Task: estimate the r²SCAN with HSE06 band edges result for a Cl-for-O substitution in Ba3As2P4O16 (space group No. 15) (at (0.08, 0.07, 0.07), Wyckoff 8f, defect E_form minimized over allowed chemical potentials) (remark: further charges may be stable).
Answer: formation energy with Fermi level in mid gap 1.99 eV

Q: What does r²SCAN with HSE06 band edges give for a Cl-for-O substitution in monoclinic zinc metasilicate pyroxene (at (0.12, 0.26, 0.13), Wyckoff 8f, defect E_form minimized over allowed chemical potentials)?
A: The formation energy with Fermi level in mid gap is 1.38 eV.

Q: What does r²SCAN with HSE06 band edges give for a native P interstitial in GaAlP2 (space group No. 115) (in the growth environment that most promotes this defect) (remark: further charges may be stable)?
A: The formation energy with Fermi level in mid gap is 3.55 eV.

Q: What does r²SCAN with HSE06 band edges give for antisite N on the Si sublattice in orthorhombic calcium silicon nitride (8c site (0.23, 0.52, 0.81), most favorable growth conditions for this defect) (remark: further charges may be stable)?
A: The formation energy with Fermi level in mid gap is 7.01 eV.

Task: estimate the r²SCAN with HSE06 band edges result for a N-for-O substitution in Lu2Ti4O11 (space group No. 15) (Wyckoff position 4e (0, 0.68, 0.25), at the chemical potential limit most favorable to the defect) (remark: further charges may be stable).
Answer: formation energy with Fermi level in mid gap 1.83 eV

Task: estimate the r²SCAN+rVV10 with HSE06 band edges result for a H interstitial in Nb2PS10 (space group No. 18) (in the growth environment that most promotes this defect) (remark: further charges may be stable).
Answer: formation energy with Fermi level in mid gap 0.46 eV

Task: estimate the r²SCAN with HSE06 band edges result for a native O interstitial in Ba2SrTeO6 (space group No. 148) (in the growth environment that most promotes this defect).
Answer: formation energy with Fermi level in mid gap 2.42 eV

Q: What does r²SCAN with HSE06 band edges give for a F-for-S substitution in wurtzstannite Cu2HgGeS4 (4b site (0.23, 0.84, 0.14), under growth conditions most favorable to the defect)?
A: The formation energy with Fermi level in mid gap is 0.96 eV.

Q: What does r²SCAN+rVV10 with HSE06 band edges give for a Li-for-Mg substitution in Ag2MgSiTe4 (space group No. 121) (in the growth environment that most promotes this defect)?
A: The formation energy with Fermi level in mid gap is -0.10 eV.

Q: What does r²SCAN with HSE06 band edges give for a Sm-for-Sr substitution in monazite-type strontium selenate (atomic chemical potentials pinned by the products of host decomposition)?
A: The formation energy with Fermi level in mid gap is 0.45 eV.

Q: What does r²SCAN with HSE06 band edges give for a C-for-N substitution in Mg8B5N10I (space group No. 74) (Wyckoff site 16j, x = 0.14, y = 0.12, z = 0.1, optimal growth conditions for forming the defect)?
A: The formation energy with Fermi level in mid gap is 2.08 eV.

Task: estimate the r²SCAN with HSE06 band edges result for an As-for-Ge substitution in orthorhombic barium germanate (in the growth environment that most promotes this defect).
Answer: formation energy with Fermi level in mid gap 0.34 eV

Q: What does r²SCAN with HSE06 band edges give for Sb on Bi's site in Ti2Ni2AlBi (space group I-42d) (in the growth that favours it most) (remark: Its formation energy is below zero at every Fermi level, so either the crystal takes up this defect in bulk, or a competing phase that would limit it isn't listed)?
A: The formation energy with Fermi level in mid gap is -0.24 eV.

Task: estimate the r²SCAN+rVV10 with HSE06 band edges result for antisite Mg on the Zn sublattice in Mg2HgZnSe4 (space group No. 121) (in the growth environment that most promotes this defect).
Answer: formation energy with Fermi level in mid gap 0.01 eV

Task: estimate the r²SCAN with HSE06 band edges result for a Eu-for-Sr substitution in SrGa2O4 (strontium gallate) (space group No. 4) (Wyckoff position 2a at (0.2, 0, 0.04), chemical potentials most favourable to the defect).
Answer: formation energy with Fermi level in mid gap -0.23 eV

Q: What does r²SCAN+rVV10 with HSE06 band edges give for Cl on S's site in AuPS4 (space group P-1) (site 2i at 0.33 0.97 0.83, in the growth that favours it most)?
A: The formation energy with Fermi level in mid gap is 1.01 eV.

Task: estimate the r²SCAN with HSE06 band edges result for a Hg vacancy defect in Mg4HgS5 (space group No. 160) (in the growth environment that most promotes this defect) (remark: further charges may be stable).
Answer: formation energy with Fermi level in mid gap 1.40 eV

Q: What does r²SCAN+rVV10 with HSE06 band edges give for an Au vacancy defect in BaAu2SnS4 (space group No. 20) (in the growth environment that most promotes this defect) (remark: further charges may be stable)?
A: The formation energy with Fermi level in mid gap is 0.30 eV.

Q: What does r²SCAN with HSE06 band edges give for antisite Ge on the Te sublattice in MgGeTeO6 (space group No. 163) (atomic chemical potentials pinned by the products of host decomposition) (remark: further charges may be stable)?
A: The formation energy with Fermi level in mid gap is 2.85 eV.

Q: What does r²SCAN with HSE06 band edges give for antisite Ge on the Si sublattice in GeSiO4 (space group No. 152) (in the growth environment that most promotes this defect) (remark: further charges may be stable)?
A: The formation energy with Fermi level in mid gap is 0.31 eV.

Task: estimate the r²SCAN with HSE06 band edges result for a C-for-O substitution in chromatite (calcium chromate) (in the growth environment that most promotes this defect) (remark: further charges may be stable).
Answer: formation energy with Fermi level in mid gap 6.58 eV

Q: What does r²SCAN with HSE06 band edges give for a Cl-for-O substitution in NaI3O8 (space group No. 81) (4h position, fractional coordinates 0.27, 0.43, 0.79, at the chemical potentials of the compound's decomposition products)?
A: The formation energy with Fermi level in mid gap is 1.96 eV.

Q: What does r²SCAN+rVV10 with HSE06 band edges give for Zr on Sc's site in ScSbTe3 (space group Pnma) (in the growth that favours it most)?
A: The formation energy with Fermi level in mid gap is 0.34 eV.

Task: estimate the r²SCAN with HSE06 band edges result for a H interstitial in alpha-strontium phosphate (in the growth environment that most promotes this defect).
Answer: formation energy with Fermi level in mid gap 1.69 eV